DFT results

ordered Mg0.5Zn0.5S0.5Se0.5 (space group P3m1)
functional: DFT-r2SCAN
enthalpy of formation: -1.2 eV per atom

RaAc2Te3S3 (space group P21/m)
functional: r2SCAN+rVV10
enthalpy of formation: -1.9 eV per atom

GdCu4In (space group F-43m)
functional: DFT-PBE
enthalpy of formation: -0.3 eV per atom

zinc-blende cadmium(II) selenide
functional: DFT-PBEsol
enthalpy of formation: -0.6 eV per atom
expt.: CdSe (α, P63mc): formation enthalpy -143.8 kJ/mol (298.15 K, second law evaluation, transpiration vapour pressure)

LiBe2GaS4 (space group I-42m)
functional: DFT-r2SCAN
enthalpy of formation: -1.2 eV per atom

disodium ditelluride (space group Pbam)
functional: r2SCAN+rVV10
enthalpy of formation: -0.8 eV per atom
expt.: NaTe (phase not stated): formation enthalpy -173.3 kJ/mol, or -0.8981 eV/atom

Li5CSe2 (space group I4/m)
functional: DFT-r2SCAN
enthalpy of formation: -1.1 eV per atom

LaPdAl (space group P-62m)
functional: DFT-r2SCAN
enthalpy of formation: -0.8 eV per atom

DyRu2P2 (space group I4/mmm)
functional: DFT-r2SCAN
enthalpy of formation: -1.1 eV per atom

SiBrCl (space group P21/m)
functional: r2SCAN+rVV10
enthalpy of formation: -0.9 eV per atom

TiVC2 (space group P4/mmm)
functional: DFT-PBE
enthalpy of formation: -0.7 eV per atom

Ag3Rh (space group Pm-3m)
functional: DFT-PBE
enthalpy of formation: 0.2 eV per atom